Computed values

- Sn2SiSe6 (C2/c): AMSET without the carriers' screening of phonons (r²SCAN's bands fitted to HSE06's, with spin-orbit coupling) AMSET-calculated hole mobility μ$_{h}$ at 600 K 1 cm²/Vs, AMSET-calculated p-type power factor maximized over carrier concentration at 600 K 1.8 μW/(cm K²), S (AMSET, p = 10¹⁹ cm⁻³, T = 600 K) 483 uV/K, maximum p-type thermoelectric figure of merit at 600 K (assumed κ$_{L}$) 0.10, μ$_{h}$ (AMSET, 600 K, second-best axis) 2 cm²/Vs, polar optical phonon scattering rate of holes in the pure crystal at 600 K 395.9 per ps
- lukechangite-(Ce) (Na$_{3}$Ce$_{2}$(CO$_{3}$)$_{4}$F): r²SCAN+U local magnetic moment on Ce 0.95 μB
- V$_{5}$Mo$_{4}$ (I4/mmm, no. 139): r2SCAN meta-GGA unit cell dimension a 9.154 angstrom, c-axis lattice parameter 3.053 angstrom, mass density 8.289 g/cc, average nearest-neighbor distance ⟨d$_{NN}$⟩ 2.635 angstrom, minimum atomic pair distance r$_{min}$ 2.627 angstrom
- MnRhIr2 (P4/mmm): r2SCAN meta-GGA ω$_{p}$ 5.27 eV, rms band velocity at the Fermi level 4.00 ×10⁵ m/s, bulk resistivity × electron mean free path 7.68 ×10⁻¹⁶ Ω m², minimum plasma frequency 5.03 eV, maximum plasma frequency 5.73 eV, resistivity–mean free path product along the best axis 6.83 ×10⁻¹⁶ Ω m²
- Ca$_{2}$CuAs$_{2}$ (C2/m, no. 12): r2SCAN meta-GGA C$_{abs}$/V of a small sphere in water (400–700 nm) 9.6 μm²/μm³, C$_{abs}$/V of a small sphere in water (700–1350 nm) 1.7 μm²/μm³
- Ba4Sn3O10 (I4/mmm), at 300 K: r2SCAN meta-GGA median speed of heat-carrying phonons along the lowest-κ direction 2.6 km s⁻¹, median relaxation time of heat-carrying phonons along the lowest-κ direction 24 ps
- LaMnFeC$_{2}$ (I-4m2, no. 119): r2SCAN meta-GGA iron 3d band centre (filled states only, Fermi level at zero) -2.77 eV, carbon 2p occupation number per atom 3.3, carbon 2p band centre (filled states only, Fermi level at zero) -4.26 eV
- Zr$_{3}$Rh$_{4}$Ge$_{2}$Si$_{2}$ (Immm, no. 71): r2SCAN meta-GGA resistivity–mean free path product along the worst axis 29.1 ×10⁻¹⁶ Ω m²